Calculated properties

Hf3SiO8 in I-42m was studied in vdW-DF2, where its conventional cell volume equals 268.8 Å³ and its number of atoms in the cell equals 24.
ZrHf4N5 in I4/mmm was studied in PET-OMat-S (machine-learned potential), where its volume of the unit cell equals 234.9 Å³, its number of formula units Z equals 2 and its volume per atom equals 11.75 Å³.
Within PBE+D3, CuAu-I ordered InGaAs2 in P-4m2 is found to have a volume of the conventional unit cell of 104.0 Å³ and a number of atoms in the cell of 4.
Within PBEsol, Cu2LiNaSe2 in Immm is found to have a volume of the unit cell of 599.4 Å³ and a number of atoms in the cell of 24.
Within PBEsol, Sn2ZrBa3O9 in P-3m1 is found to have a unit-cell volume of 212.9 Å³ and a number of formula units Z of 1.
Zn2MgPBr3 in Pm was studied in r2SCAN+rVV10, where its cell volume V (Z = 1) equals 185.0 Å³.
Within Stillinger-Weber (force field), ordered CdS0.5Se0.5 in R3m is found to have a cell volume V (hexagonal axes, 12 atoms) of 314.8 Å³.
InAg2S2I in Cmc21 was studied in r2SCAN+rVV10, where its volume of the unit cell (Z = 4) equals 647.3 Å³ and its volume per atom equals 26.97 Å³.
In3Na3Se4S2 in C2/m was studied in PBEsol, where its conventional cell volume equals 549.0 Å³ and its number of atoms in the cell equals 24.
Within PET-OMAD-S+D3(BJ) (machine-learned potential), Zn3Hg2STe4 in R3m is found to have a cell volume (hexagonal axes) of 828.2 Å³, a number of atoms in the cell of 30 and a volume per atom of 27.61 Å³.
Within PBEsol, Au3Pd2Ir in C2/m is found to have a unit-cell volume (Z = 2) of 189.6 Å³ and a volume per atom of 15.80 Å³.
L12 Pd3Sn in Pm-3m was studied in r2SCAN, where its volume of the unit cell equals 64.20 Å³ and its number of atoms in the cell equals 4.
Within SevenNet-l3i5 (machine-learned potential), Bi2O2Se in I4/mmm is found to have a cell volume (Z = 2) of 190.9 Å³ and a volume per atom of 19.09 Å³.
Within r2SCAN, Ir3WTi4 in I4/mmm is found to have a cell volume V (Z = 2) of 239.8 Å³.
InRhNiHf in F-43m was studied in r2SCAN, where its conventional cell volume equals 256.8 Å³ and its number of atoms in the cell equals 16.
Within PBEsol, CSi7 in P-4m2 is found to have a volume of the unit cell (Z = 1) of 137.7 Å³ and a volume per atom of 17.22 Å³.